DFT results

HSE06 hybrid DFT run on orthorhombic Cu₄IrNi₃ (space group Cmm2) finished: near-Fermi-level density of states (DOS, window half-width ≈ 0.2 eV) = 0.286 states/eV per atom, spin polarization P close to the Fermi level = -6.74 %, maximum site-projected spin moment = 1.033 Bohr magnetons
HSE06 + spin-orbit coupling run on Ga0.5625In0.4375Sb/Al0.75In0.25Sb heterojunction on a (001) Al0.75In0.25Sb substrate finished: barrier height for electrons going from Ga0.5625In0.4375Sb to Al0.75In0.25Sb = 0.800 eV, barrier height for holes going from Ga0.5625In0.4375Sb to Al0.75In0.25Sb = 0.361 eV, calculated Eg(In₀.₄₃₇₅Ga₀.₅₆₂₅Sb) = 0.256 eV, calculated Eg(In₀.₂₅Al₀.₇₅Sb) = 1.42 eV
r2SCAN meta-GGA run on tetragonal Ga₄InLa₂Pt₃ (space group P4̄m2) finished: total DOS at the Fermi energy calculated with SOC = 0.52 per eV per atom
r2SCAN meta-GGA run on Pd4Au5Zn2 (space group P2/m) finished: interband contribution to ε2 at 0.5 eV = 51, interband contribution to ε2 at 0.75 eV = 27, interband contribution to ε2 at 1 eV = 19, interband contribution to ε2 at 1.25 eV = 18, interband contribution to ε2 at 1.5 eV = 16, interband contribution to ε2 at 2 eV = 16
r2SCAN meta-GGA run on orthorhombic Cu₃RhSr₂ (space group Fmmm) finished: abs. cross section per particle volume (small sphere in water, 400–700 nm) = 17 μm²/μm³, abs. cross section per particle volume (small sphere in water, 700–1350 nm) = 7.2 μm²/μm³
HSE06 hybrid DFT run on tetragonal ordered GaSb₀.₅P₀.₅ (space group I4̄2d), antimony-on-gallium antisite defect finished: ε(2+/1+) − Ev = 0.59 eV, Ec − ε(2+/1+) = 1.01 eV, ε(1+/0) − Ev = 0.88 eV, Ec − ε(1+/0) = 0.72 eV
r2SCAN meta-GGA run on rhombohedral CuRu₂Sc₄Zn (space group R3̄m) finished: Sc 3d electron count per atom (filled states) = 1.9, mean energy of the filled scandium 3d states measured from the Fermi level = -1.98 eV, Ru 4d electron count per atom (filled states) = 7.6, mean energy of the filled ruthenium 4d states measured from the Fermi level = -2.04 eV, Cu 3d electron count per atom (filled states) = 9.7, mean energy of the filled copper 3d states measured from the Fermi level = -3.46 eV
r2SCAN+rVV10 run on orthorhombic BaSe₃ (barium triselenide) (space group P2₁2₁2) finished: linear pressure coefficient of Eg = -15.1 meV/GPa, calculated band gap volume deformation potential = 0.47 eV, calculated volume deformation potential of the minimum direct band gap = -0.39 eV, bulk modulus B = 31.1 GPa
r2SCAN + spin-orbit coupling run on tetragonal Co₅Ni₃ (space group I4̄m2) finished: spin-only magnetisation = 1.55 T
r2SCAN meta-GGA run on monoclinic Pd₄Pt₃Zn (space group C2/m) finished: Vzz(Zn) = 1.07 ×10²¹ V/m², asymmetry parameter η of the Zn EFG tensor = 0.24, magnitude of e²qQ/h at the Zn site = 3.17 MHz, highest nuclear quadrupole resonance frequency of zinc = 0.939 MHz
r2SCAN meta-GGA run on trigonal AmK₂O₈RbV₂ (space group P3̄m1) finished: depth of the other spin channel's band edge below the valence band maximum = 2.27 eV, energy separation between the spin-up and spin-down conduction band minima = 1.16 eV
r2SCAN meta-GGA run on triclinic AlV₃W₃ (space group P1̄) finished: intraband plasma frequency = 2.55 eV, Fermi velocity vF (rms) = 2.11 ×10⁵ m/s, ρλ = 17.5 ×10⁻¹⁶ Ω m², plasma frequency along the direction where it is lowest = 2.29 eV, maximum plasma energy ħω_p = 2.81 eV, ρλ product along the best axis = 14.9 ×10⁻¹⁶ Ω m²
r2SCAN meta-GGA run on tetragonal LiPt₆W (space group P4/mmm) finished: ρ × λ (worst axis) = 23.8 ×10⁻¹⁶ Ω m²
r2SCAN+rVV10 run on Pnnm RuAs2(001) on I-42d CuInS2(101) finished: work of separation per unit area = 1.26 J m-2, minimum distance across the interface d_min = 2.27 Å, dipole-induced potential shift at the interface = -0.483 eV
HSE06 + spin-orbit coupling run on monoclinic Ir₄Si₅ (space group P2₁/m), holes finished: S (600 K, doping 1e+18 cm⁻³) = -3 μV/K, S (600 K, doping 1e+19 cm⁻³) = -3 μV/K, S (600 K, doping 1e+20 cm⁻³) = -3 μV/K, S (600 K, doping 1e+21 cm⁻³) = -4 μV/K
PET-OMat-S (machine-learned potential) run on tetragonal Al₃MoY₄ (space group I4/mmm) finished: Voigt–Reuss–Hill shear modulus = 31.72 GPa, Hill-averaged Young's modulus = 82.20 GPa, elastic tensor component C11 = 123.0 GPa, elastic tensor component C12 = 20.76 GPa, elastic tensor component C13 = 57.41 GPa, elastic tensor component C33 = 86.03 GPa
r2SCAN meta-GGA run on LaAg2Cd8In (space group I41/amd) finished: net magnetization = 0.0 μB per atom
rev-vdW-DF2 run on Mg2GeO4 (space group Fddd), (001) surface, 13.5 Å film finished: calculated band gap Eg = 3.0 eV; vs measured: Mg2GeO4 (spinel, Fd-3m): optical gap = 5.1 eV (film, spectroscopic ellipsometry)
r2SCAN meta-GGA run on orthorhombic InMnS₃Sc (space group Cmcm) finished: bulk modulus = 27 GPa
r2SCAN+rVV10 run on RbTl4Cl5 (space group Immm) finished: enthalpy of formation = -1.4 eV atom⁻¹
r2SCAN meta-GGA run on (311̄) monoclinic N₃Sc₂Ti₂ surface (space group C2/m), outermost layer Ti, subsurface Sc₂N₃ finished: vacuum work function = 3.0 eV
HSE06 hybrid DFT run on Ta3V2 (space group I4/mmm) finished: wavenumber of the lowest-lying optical phonon at the Brillouin zone centre (negative if imaginary) = 51.58 cm⁻¹
r2SCAN+rVV10 run on monoclinic C₈H₁₄ClN₃O₄S (space group P2₁) finished: Vzz(S) = -26.8 ×10²¹ V/m², asymmetry parameter η of the S EFG tensor = 0.56, magnitude of e²qQ/h at the S site = 44.9 MHz, highest nuclear quadrupole resonance frequency of sulfur = 23.6 MHz, Vzz(Cl) = 3.08 ×10²¹ V/m², asymmetry parameter η of the Cl EFG tensor = 0.39
r2SCAN with HSE06 band edges run on grossular garnet Al₂Ca₃O₁₂Si₃, calcium vacancy defect (remark: further charges may be stable) finished: E_ZPL (electron capture, initial charge -1) = 4.59 eV, reorganisation energy λ for electron capture by a centre of charge -1 = 1.33 eV, avg. phonon energy (e⁻ capture at q = -1) = 77 meV, lower bound on the Huang–Rhys factor S for electron capture in charge state -1 = 17.2, classical ΔEb for nonradiative electron capture at charge -1 = 2.02 eV, photoluminescence peak energy for radiative recombination of a conduction-band electron with the defect in charge state -1 = 3.27 eV